At the r²SCAN with HSE06 band edges level, nitrogen incorporated on the oxygen sublattice (NO) in mazorite (Ba$_3$(PO$_4$)$_2$) (Wyck. 18h, x/a = 0.15, y/b = 0.85, z/c = 0.57) shows an E(+/0) - E$_{VBM}$ of 1.24 eV, an E$_{CBM}$ - E(+/0) of 5.76 eV, an E(0/-) - E$_{VBM}$ of 2.82 eV and an E$_{CBM}$ - E(0/-) of 4.18 eV. According to hybrid DFT (HSE06), interstitial H in TiSiO4 (space group F-43m) has an E(+/0) - E$_{VBM}$ of 3.85 eV, an E$_{CBM}$ - E(+/0) of 2.01 eV, an E(0/-) - E$_{VBM}$ of 5.16 eV and an E$_{CBM}$ - E(0/-) of 0.69 eV.